Calculated properties

compound  symmetry  method  permittivity at 633 nm (ε1)  permittivity at 633 nm (ε2)
PdCu4Zn4  No. 139  r²SCAN  -14  4.7
La4PtPTe2  No. 10  r2SCAN+rVV10  6.2  4.1
Hf3C2N  No. 164  r²SCAN  0.88  5.5
Ca2LaZn  No. 139  r²SCAN  -9.4  12
PdCd2In  No. 194  r²SCAN  -9.7  31
Y4Ni3Ir  Pmm2  r²SCAN  -4.3  23
Rh7Bi4S4  No. 12  r²SCAN  4.3  20
Lu3Pd2Ga9  No. 71  r²SCAN  0.05  37
Ba3SnN  No. 194  r2SCAN+rVV10  6.4  8.7
NiSbO4  No. 109  r2SCAN+U  -0.61  3.5
BaCo2B2  I4/mmm  r²SCAN  3.4  11
InGa2Al2  C2/m  r²SCAN  -31  53